At the r2SCAN level, CaMn2Si2 [I4/mmm, #139] shows an imaginary dielectric function ε2 (interband only) at 3 eV of 12 and an imaginary dielectric function ε2 (interband only) at 5 eV of 8.6.
At the r2SCAN level, double perovskite Sr2InNbO6 [P21/c, #14] (calculated at 600 K) shows an upper cut-off frequency enclosing 50% of the integrated spectral thermal conductivity κ(ω) of 64 cm⁻¹ and an upper cut-off frequency enclosing 90% of the integrated spectral thermal conductivity κ(ω) of 260 cm⁻¹.
At the r2SCAN level, LaBi7Ti6O24 [P1] shows a mean atomic volume of 12.9 Å^3/atom.
At the r2SCAN level, Ca2Au3In6 [P-62m, #189] shows a CIE L* of 82, a CIELAB a* of -3, a b* coordinate in CIELAB colour space of 2 and a CIE 1976 a,b chroma of 3.
According to r2SCAN, Ti6Ge2Sb [P-62m] has a N(EF) with SOC of 0.45 per eV per atom.
At the r2SCAN level, Mn2NiIr [I-4m2, #119] shows a calculated band gap with SOC of 0.00 eV.
According to HSE06, Y2TaNbSn2 [P-4m2, #115] ([110], [001] shear strain component = +3%) has a mean density of states in a window of roughly ±0.2 eV centred on EF of 0.818 states/eV per atom, an elastic strain energy of 3.506 meV atom⁻¹ and a shear stress σs of 1.576 GPa.
According to AM05, FeRh4AuGa2 [P4/mmm, #123] has a mean density of states in a window of roughly ±0.2 eV centred on EF of 0.619 states/eV per atom, a spin polarisation in the vicinity of the Fermi level of -28.55 % and a maximum atom-resolved spin moment of 3.246 μ_B.
At the r2SCAN level, BaF3 [Pmmn, #59] shows a mean atomic volume of 16.7 Å^3/atom.
At the r2SCAN+rVV10 level, Rb3PaS8 [I-42m, #121] shows an in-plane (ab) hole effective mass of 1.6 m_0 and a hole effective mass along c of 1.6 m_0.
According to r2SCAN, Li2ZrCl6 [P-31m, #162] has a volumetric mass density of 2.68 g/cm3, an energy relative to competing phases of 30 meV atom⁻¹ and a crystal binding energy relative to isolated atoms of 3.93 eV atom⁻¹. When Li2ZrCl6 (phase not stated) is measured, the density is 2.5 g/cm³ (298 K).
At the OFR2 level, Heusler TiCu2Al (remark: doubtful: it includes the strain energy of another functional's geometry) shows a ΔHf of -0.32 eV atom⁻¹.